crystal, symmetry, functional, result
LiBa3Zr5Ta3O21, Cmc21, DFT (r2SCAN), net magnetic moment 0.00 μB per formula unit
RhLi2, "P6/mmm, no. 191", DFT (PBE), total magnetic moment per formula unit 0.00 μB
Ca2Si5N8, "Cc, no. 9", DFT (r2SCAN), net moment 0.00 μB/formula unit
BiAuK2Cs2, "P-6m2, no. 187", r2SCAN+rVV10, magnetic moment per formula unit 0.00 μB